First-principles data

In2Ag2Se3S [C2], indium-site chromium (Cr_In), at the allowed chemical potentials that minimize its formation energy; r2SCAN+rVV10 with HSE06 band edges; E_form (EF at midgap): 1.58 eV
Pt12NbTi3 [P4/mmm]; r²SCAN; interband part of Im ε(ω) at a photon energy of 0.5 eV: 14; interband part of Im ε(ω) at a photon energy of 0.75 eV: 29; interband part of Im ε(ω) at a photon energy of 1 eV: 39; interband part of Im ε(ω) at a photon energy of 1.25 eV: 33; interband part of Im ε(ω) at a photon energy of 1.5 eV: 29; interband part of Im ε(ω) at a photon energy of 2 eV: 44
Cu2V [Cmcm]; LDA (remark: doubtful: it includes the strain energy of another functional's geometry); ΔHf: 0.17 eV per atom
GaCr(010) [Pnma]; r²SCAN; work function Φ: 4.43 eV
corundum-type Mn2O3; r²SCAN; magnetic moment: 1.60 μB/atom
Cd3In [Pm-3m]; HSEsol; wavenumber of the lowest-lying optical phonon at the Brillouin zone centre (negative if imaginary): 64.73 1/cm
Mo2C [Pbcn], dilute O solute on C's site; r²SCAN (remark: with a chemical potential of -0.4 eV for the replaced atom); dissolution energy from the elemental solute: -1.27 eV
NaBrF2 [P63/mmc], on the lattice of NaClF2; r²SCAN; static dielectric constant κ: 5.5
ThSiS4 [I41/a]; GGA-PBEsol; shear modulus μ: 34 GPa; E: 90 GPa
K2CoSe2 [Ibam]; HSE; theoretical min. direct gap: 3.47 eV
ScBiO4 [P2/c]; r²SCAN; mean Bi on-site force constant: 437 N/m; mean Sc on-site force constant: 219 N/m; mean O on-site force constant: 186 N/m
IrBr3 [C2/m], electron transport; r2SCAN with spin–orbit coupling; S at carrier concentration 1e+18 cm⁻³ and T = 600 K: -778 μV K⁻¹; S at carrier concentration 1e+19 cm⁻³ and T = 600 K: -579 μV K⁻¹; S at carrier concentration 1e+20 cm⁻³ and T = 600 K: -383 μV K⁻¹; S at carrier concentration 1e+21 cm⁻³ and T = 600 K: -196 μV K⁻¹